Q: What does DFT-r2SCAN give for Au₁₂Pd₅Sr₂ in R3̄m, rhombohedral?
A: The incompressibility is 123 GPa.

Q: What does DFT-r2SCAN give for IrRh₂W in Amm2, orthorhombic?
A: The W 5d partial density of states at the Fermi level per eV per W atom is 0.49, the Rh 4d partial density of states at the Fermi level per eV per Rh atom is 0.79 and the Ir 5d partial density of states at the Fermi level per eV per Ir atom is 0.61.

Task: estimate the r2SCAN+rVV10 result for Al₄GaSb₅ in Imm2, orthorhombic.
Answer: elastic constant C11 106 GPa, elastic constant C12 22.9 GPa, elastic constant C13 42.0 GPa, elastic constant C22 107 GPa, elastic constant C23 42.1 GPa and elastic constant C33 87.3 GPa

Task: estimate the r2SCAN+rVV10 result for 2H-stannic sulfide.
Answer: calculated logarithmic volume derivative of the minimum direct bandgap -0.82 eV and modulus of hydrostatic compression 25.0 GPa
As measured, it has a bulk modulus of 29 GPa (berndtite, single crystal, isothermal, linear P-V fit to 5 GPa, static compression).

Q: What does r2SCAN+rVV10 give for 1L-MoTe₂ in contact with Nb₂CS₂?
A: The unrelaxed interfacial cleavage energy is 0.338 J/m2, the interfacial separation d_int is 3.46 Å, the work function Φ of the contact is 5.96 eV and the E_vac(with sheet) − E_vac(without sheet) is -0.872 eV.

Q: What does DFT-r2SCAN give for the (01-11) surface of Sr10(PO4)6S in P-3 (ending in O over Sr and O, from the bulk band edges)?
A: The E_vac − E_VBM is 4.61 eV.

Task: estimate the DFT (LDA) result for BiLaNa₂TeS₃ in Pm, monoclinic (+0.5% uniaxial strain along [001]).
Answer: strain-induced change in total energy 0.138 meV per atom and uniaxial tensile stress (negative in compression) 0.322 GPa

Q: What does r2SCAN+rVV10 with HSE06 band edges give for Sn(100) on CaTiO3(001) (orthorhombic perovskite structure)?
A: The n-type Schottky barrier height is 0.33 eV.

Task: estimate the DFT-r2SCAN result for CsK2NbO4 in I-42m.
Answer: average Cs Bader charge 0.86 e, average K Bader charge 0.85 e, average Nb Bader charge 2.61 e and average O Bader charge -1.29 e

Q: What does DFT-r2SCAN give for Sr2CeO4 in Pbam?
A: The ΔH_f is -3.33 eV/atom.

Q: What does DFT-r2SCAN give for InSc₃O₂ in Pmmn, orthorhombic?
A: The DOS near E_F (about ±0.4 eV) is 0.337 states/eV per atom.

Task: estimate the DFT-PBEsol result for Nb₂Ti in Cmcm, orthorhombic.
Answer: volume 17.1 Å³ per atom